First-principles data

formula  symmetry  functional  result  experiment
rock-salt TiN  Fm-3m  GGA-PBEsol  orientation-averaged linear thermal expansion coefficient αL(300 K) 6.750 10⁻⁶/K; Grüneisen parameter at 300 K 1.845; Cp(300 K) 37.42 J/(mol K); entropy at 298.15 K 29.96 J/(mol K)  linear thermal expansion coefficient = 9.35 10⁻⁶/K (298 to 1373 K), heat capacity = 39 J/(mol K) (298 K), standard entropy = 30.3 J/(mol K) (cubic, 298 K)
Nb3SnH  Ama2  PBEsol, quasi-harmonic to first order, at constant pressure  Cp at 300 K (PBEsol) 99.0 J/(mol K)  -
Zr5Sn3B  P63/mcm  a learned potential, quasi-harmonic to first order, at constant pressure, on a structure that the potential relaxed and DFT didn't  MLIP-predicted specific heat at constant pressure at 300 K 208.8 J/(mol K)  -
FrRa₂SbBr₂  P3̄m1, #164  r²SCAN+rVV10, harmonic  upper-to-lower edge frequency ratio of the lowest phonon band gap (r2SCAN, 1 if no gap) 1; ZPVE (r²SCAN) 11.9 meV per atom; vibrational contribution to the entropy at 298 K using the r²SCAN functional 339.6 J/(mol K)  -
hexagonal diamond Si  P6₃/mmc, #194  PET-OMAD-S (machine-learned potential)  entropy at 298.15 K 20.67 J/(mol K)  Si (Fd-3m): standard entropy = 18.81 J/(mol K) (298 K)
TlSbTe2  R-3m  PET-OMAD-S (machine-learned potential)  lowest zone-centre optic mode frequency (negative when imaginary) 52.56 cm^-1; orientation-averaged linear thermal expansion coefficient αL(300 K) 25.59 10⁻⁶/K; Grüneisen parameter at 300 K 1.974; Cp(300 K) 103.00 J/(mol K); entropy at 298.15 K 211.64 J/(mol K)  -
filled skutterudite CaOs4Sb12  Im-3  a learned potential, quasi-harmonic to first order, at constant pressure, on a structure that the potential relaxed and DFT didn't  MLIP-predicted specific heat at constant pressure at 300 K 413 J/(mol K)  -
Pd₃Tl₇  P6₃mc, #186  a learned potential, quasi-harmonic to first order, at constant pressure, on a structure that the potential relaxed and DFT didn't  MLIP-predicted specific heat at constant pressure at 300 K 261 J/(mol K)  -